Al5P2As2N (space group R3m)
functional: GFN1-xTB (tight binding)
volume of the conventional unit cell (hexagonal axes, Z = 3): 591.4 Å³

Ba16LaCu7TaTe7O48 (space group Cmmm)
functional: r²SCAN+U
volume of the conventional unit cell (160 atoms): 2235 Å³

Al2B4N3As3 (space group Amm2)
functional: rVV10
volume of the conventional unit cell: 366.2 Å³
number of formula units Z: 2

La2AlGa (space group Pm)
functional: HSE06
volume of the conventional unit cell (4 atoms): 116.4 Å³

TiMnSi2 (space group Pmn21)
functional: PBEsol
volume of the conventional unit cell (8 atoms): 103.3 Å³

Ta9VO25 (space group I-4)
functional: r²SCAN+U
volume of the conventional unit cell: 947.8 Å³
number of formula units Z: 2

MgFe2Pt9 (space group P4/mmm)
functional: r2SCAN
volume of the conventional unit cell (12 atoms): 177.8 Å³

SnS2 (space group I-42d)
functional: PBE+D3
volume of the conventional unit cell (12 atoms): 329.5 Å³
volume per atom: 27.46 Å³

RhO2 (space group I41/amd)
functional: PBEsol
volume of the conventional unit cell: 141.3 Å³
number of formula units Z: 4

InGa4P5 (space group R3m)
functional: GFN1-xTB (tight binding)
volume of the conventional unit cell (hexagonal axes): 689.7 Å³
number of formula units Z: 3
volume per atom: 22.99 Å³

Pt12SiGe3 (space group P-42m)
functional: r2SCAN
volume of the conventional unit cell: 242.4 Å³
number of formula units Z: 1

PbMg3Br8 (space group R-3m)
functional: r²SCAN+rVV10
volume of the conventional unit cell (hexagonal axes): 1046 Å³
number of formula units Z: 3
volume per atom: 29.06 Å³

La2GeICl (space group R3m)
functional: r²SCAN+D4
volume of the conventional unit cell (hexagonal axes): 517.0 Å³
number of formula units Z: 3

RbCr2AsTe2 (space group P-6m2)
functional: r²SCAN+rVV10
volume of the conventional unit cell (6 atoms): 151.8 Å³
volume per atom: 25.30 Å³

Cu5Pd3Sn3 (space group Cm)
functional: PBEsol
volume of the conventional unit cell (22 atoms): 325.5 Å³

PtCrO4 (space group I41md)
functional: r2SCAN
volume of the conventional unit cell: 244.3 Å³
number of atoms in the cell: 24